DFT results

Calculations on Co3LaB2 [No. 191] with r2SCAN meta-GGA yield a G of 114 GPa and an elastic modulus of 286 GPa. With r2SCAN meta-GGA, we obtain for hexagonal close-packed Zn a density of states within about 0.2 eV of the Fermi energy of 0.173 states/eV per atom, a mean carrier speed at the Fermi energy of 15.16 10⁵ m/s, an isotropically averaged Drude plasma energy of 9.243 eV, an unscreened plasma energy in the basal plane of 8.526 eV, an intraband plasma frequency ωp (E ∥ c) of 10.53 eV and a directionally averaged resistivity–mean free path product of 9.467 10⁻¹⁶ Ω m². In experiments on Zn (P63/mmc), the plasma energy is 10.01 eV and the plasma energy is 10 eV. Calculations on tetragonal LaC2 [No. 139] (+2% biaxial strain in the (001) plane, other dimensions held) with GGA-PBEsol yield an avg. NN distance rNN of 1.735 Å, a shortest La nearest-neighbour distance of 2.617 Å and a d_max from La to its first coordination shell of 2.880 Å. Calculations on Li2ClF [No. 123] with GGA-PBEsol (remark: doubtful: the cell and its end members may not have kept one structure) yield a mixing energy relative to LiCl and LiF in the Fm-3m structure of 174.7 meV per atom. With VASP (PBEsol with hybrid band edges), we obtain for GaSb with 10% AlSb, doped with 10^18.5 cm⁻³ Zn, grown at 525 °C with anion share 1 a log10 p (cm^-3) of 18.50, a log10 of the solubility limit in cm⁻³ of 20.29 and a dopant chemical potential relative to saturation of -0.687 eV. Calculations on wurtzite MnO (double counting: following, kelvin: 600) with PBEsol+DMFT at 600 K, paramagnetic yield a paramagnetic bandgap Eg calculated with DMFT of 2.3 eV, a maximum persistent local magnetic moment along one axis in the paramagnetic state (DMFT) of 4.8 μB and a largest equal-time local moment along one axis in DMFT of 4.83 μB. Measurements on MnO (Fm-3m) find a band gap of 3.6 eV (298 K). With r2SCAN meta-GGA, we obtain for Co2LaB2C [No. 139] a density of 6.85 g/cm3, an energy relative to the most stable decomposition products of 111 meV per atom, a cohesive energy of 5.85 eV atom⁻¹ and an electronic density of states at the Fermi level N(EF) of 0.35 per eV per atom. Calculations on B3O3F3 [R3] with r2SCAN+D4 yield an atomic volume of 13.2 A^3/atom. Calculations on Mo3Nb [No. 65] with r2SCAN meta-GGA yield a bulk modulus B of 247 GPa. Calculations on FeCoKO4 [No. 9] with r2SCAN meta-GGA yield a density of 3.23 g/cm3, an energy relative to the most stable decomposition products of 49 meV per atom and a cohesive energy of 4.61 eV atom⁻¹. Calculations on Zn3Lu2KGe3 [No. 187] with r2SCAN meta-GGA yield a root-mean-square Fermi speed ⟨v_F²⟩^(1/2) of 4.14 10⁵ m/s and an ωp,mid/ωp,min of 2.6. With r2SCAN+rVV10, we obtain for TeBr2Cl2 [P2/c] an energy relative to the most stable decomposition products of 9 meV per atom. With r2SCAN meta-GGA, we obtain for AlReMo2Si3B2 [No. 38] an atomic volume of 11.8 A^3/atom. Calculations on CdMnCu2K2S4 [No. 115] (1 + 1 superlattice) with optB86b-vdW+U yield a max. atomic spin moment ms of 4.471 μB. Calculations on Mn4NaO5 [No. 8] with r2SCAN+U yield a heat of formation of -1.96 eV atom⁻¹. With r2SCAN meta-GGA, we obtain for Pt2YAs [No. 62] a density of 12.30 g/cm3, an energy relative to the most stable decomposition products of 74 meV per atom, a cohesive energy of 5.65 eV atom⁻¹ and an electronic density of states at the Fermi level N(EF) of 0.14 per eV per atom. With r2SCAN meta-GGA, we obtain for Cu11Cs14O13 [No. 1] a density of 4.52 g/cm3, an energy relative to the most stable decomposition products of 36 meV per atom and a cohesive energy of 3.41 eV atom⁻¹. With r2SCAN meta-GGA, we obtain for N_O in V2PtZnO8 [No. 12] a room-temperature spectral width of the acceptor emission of 0.51 eV and a total Huang-Rhys (HR) factor of the defect centre of 5.5. Calculations on Nb3LiBr4 [No. 2] with r2SCAN meta-GGA yield a density of 5.34 g/cm3, an energy relative to the most stable decomposition products of 293 meV per atom and a cohesive energy of 4.00 eV atom⁻¹. With r2SCAN meta-GGA, we obtain for NiFe2Si6 [No. 65] a heat of formation of -0.21 eV atom⁻¹. Calculations on Bi2LuO4Cl [No. 123] with r2SCAN+D4 yield a density of 8.86 g/cm3. Calculations on SnICl [No. 11] with rev-vdW-DF2 yield an atomic volume of 31.9 A^3/atom. With r2SCAN+rVV10, we obtain for Be2ScCN [No. 156] a bulk modulus B of 203 GPa. Calculations on antiperovskite InSc3B with r2SCAN meta-GGA (remark: without LO-TO splitting) yield a highest Γ-point phonon frequency of 460 cm^-1.